compound, symmetry, system, method, remark, result
Ni2Pd2Au3In2, P1, P1 order, HSEsol+SOC, -, electronic density of states near the Fermi level (within about 0.4 eV) 0.310 states/eV per atom
Zr3PtPdNiCd3, P-62m, on the lattice of Zr3PtPdNiAl3, r²SCAN, -, electronic density of states near the Fermi level (within about 0.4 eV) 0.667 states/eV per atom
intermetallic CdAg5Al10, Imm2, middle pair, PBEsol, doubtful, electronic density of states near the Fermi level (within about 0.4 eV) 0.369 states/eV per atom
rocksalt TiC, -, "Nb(Ti), 1 in 27", HSE06, -, electronic density of states near the Fermi level (within about 0.4 eV) 0.105 states/eV per atom
TiTaNbC3 (titanium tantalum niobium carbide), P4mm, on the lattice of VTaNbC3, SOGGA, -, electronic density of states near the Fermi level (within about 0.4 eV) 0.297 states/eV per atom
NiPt3Si8, Pm-3m, +1.2% biaxial strain in the (110) plane, AM05, -, electronic density of states near the Fermi level (within about 0.4 eV) 0.321 states/eV per atom; avg. in-plane stress (+ = tension) 1.581 GPa
intermetallic FePd7, Fm-3m, "N(i)^×, 32-atom cell", MS-PBEl, -, electronic density of states near the Fermi level (within about 0.4 eV) 1.066 states/eV per atom; near-EF spin polarization -31.12 %; net magnetic moment of the simulation cell (spin only) 21.34 μB; max. atomic spin moment ms 3.508 μB
intermetallic Pd2AuZn, P4/mmm, -, r²SCAN, -, electronic density of states near the Fermi level (within about 0.4 eV) 0.246 states/eV per atom
ZrTi6Sn4, C2/m, -, r2SCAN+SOC, -, electronic density of states near the Fermi level (within about 0.4 eV) 0.975 states/eV per atom
HfZrTi6N8 (hafnium zirconium titanium nitride), Fmmm, -, MS2, -, electronic density of states near the Fermi level (within about 0.4 eV) 0.392 states/eV per atom
YFeCo3B (yttrium iron cobalt boride), P6/mmm, "Al(B), 1 in 6", r²SCAN, -, electronic density of states near the Fermi level (within about 0.4 eV) 0.686 states/eV per atom; near-EF spin polarization -44.86 %; net magnetic moment of the simulation cell (spin only) 33.45 μB; max. atomic spin moment ms 2.950 μB
YMn2Ge2 (yttrium manganese germanide), I4/mmm, "Ge(i)^×, 25-atom cell", HISS, -, electronic density of states near the Fermi level (within about 0.4 eV) 0.250 states/eV per atom; near-EF spin polarization -31.99 %; net magnetic moment of the simulation cell (spin only) 38.64 μB; max. atomic spin moment ms 4.139 μB
FeNi4Zn3, P4/mmm, -, r2SCAN+rVV10, -, electronic density of states near the Fermi level (within about 0.4 eV) 0.471 states/eV per atom; near-EF spin polarization -32.30 %; max. atomic spin moment ms 3.137 μB
PdNb2S6 (palladium niobium sulfide), C2/m, -, r2SCAN+D3(BJ), -, electronic density of states near the Fermi level (within about 0.4 eV) 0.138 states/eV per atom
IrCo2Cu2Al5, C2/m, "Si substituting for Al (next to 3 Al, 3 Co, 3 Cu and 2 Ir), 1 in 15", r2SCAN+SOC, -, electronic density of states near the Fermi level (within about 0.4 eV) 0.426 states/eV per atom
Ge5SiC, Imm2, "In substituting for Ge (site 7 of 10), 5% In", GFN1-xTB (tight binding), -, electronic density of states near the Fermi level (within about 0.4 eV) 0.151 states/eV per atom
6R-TaS2, R3m, "Si substituting for S (site 3 of 4), 1 in 16", r2SCAN+D3(BJ)+SOC, -, electronic density of states near the Fermi level (within about 0.4 eV) 0.512 states/eV per atom
Sr4Sn3Si, Pmm2, -, BEEF-vdW, -, electronic density of states near the Fermi level (within about 0.4 eV) 0.446 states/eV per atom
Ti4AuC2Sb, P-6m2, "Au(Sb)^×, 32-atom cell", PBEsol, -, electronic density of states near the Fermi level (within about 0.4 eV) 0.614 states/eV per atom
VSn3SSe7, P3m1, -, r2SCAN+D3(BJ), -, electronic density of states near the Fermi level (within about 0.4 eV) 0.237 states/eV per atom; near-EF spin polarization 70.20 %; max. atomic spin moment ms 1.588 μB
intermetallic Mg2Cu3Ga, P63/mmc, -, r2SCAN+SOC, -, electronic density of states near the Fermi level (within about 0.4 eV) 0.264 states/eV per atom
intermetallic UPtAl, P-62m, "U(Pt)^× (next to 3 Al and 6 U), 27-atom cell", HSE06, -, electronic density of states near the Fermi level (within about 0.4 eV) 0.460 states/eV per atom; near-EF spin polarization -3.82 %; net magnetic moment of the simulation cell (spin only) 17.34 μB; max. atomic spin moment ms 1.913 μB
Ba3NbFe2S9 (barium niobium iron sulfide), P-3m1, at 0.5 GPa, HSE06, -, electronic density of states near the Fermi level (within about 0.4 eV) 0.280 states/eV per atom; near-EF spin polarization -1.10 %; max. atomic spin moment ms 3.959 μB
intermetallic Ti3TaCo8, P-4m2, -, PBEsol, -, electronic density of states near the Fermi level (within about 0.4 eV) 1.404 states/eV per atom; near-EF spin polarization -6.27 %; max. atomic spin moment ms 0.202 μB
Ba2PtNi, R3m, "neutral Ni vacancy, 28-atom cell", r²SCAN, -, electronic density of states near the Fermi level (within about 0.4 eV) 0.733 states/eV per atom; near-EF spin polarization 0.23 %; net magnetic moment of the simulation cell (spin only) 0.876 μB; max. atomic spin moment ms 0.211 μB
Au3AsSe4, I-42m, -, PBEsol, -, electronic density of states near the Fermi level (within about 0.4 eV) 0.469 states/eV per atom; G_Hill 11.70 GPa; Young's modulus (Voigt–Reuss–Hill average) 33.24 GPa; single-crystal elastic constant C11 79.99 GPa; single-crystal elastic constant C12 65.27 GPa; single-crystal elastic constant C13 65.98 GPa
Rh2MoO6 (rhodium molybdenum oxide), P42/mnm, "O(i)^×, 36-atom cell", r²SCAN, -, electronic density of states near the Fermi level (within about 0.4 eV) 0.296 states/eV per atom
Zr3Hf3GeSi2, P-62m, -, HSE06, -, electronic density of states near the Fermi level (within about 0.4 eV) 0.395 states/eV per atom
L10 VIr, P4/mmm, "Pb(Ir), 1 in 16", optB88-vdW, -, electronic density of states near the Fermi level (within about 0.4 eV) 0.947 states/eV per atom
Sc3Ir2Zn, P4/mmm, "neutral Ir-on-Zn antisite, 24-atom cell", vdW-DF2, -, electronic density of states near the Fermi level (within about 0.4 eV) 0.512 states/eV per atom
Hf2Nb2CN3, P4/mmm, "V(N)^× (next to 4 Hf and 2 Nb), 32-atom cell", GAM, -, electronic density of states near the Fermi level (within about 0.4 eV) 0.398 states/eV per atom
Mo3VS8 (molybdenum vanadium sulfide), Cmcm, -, PBEsol, -, electronic density of states near the Fermi level (within about 0.4 eV) 0.347 states/eV per atom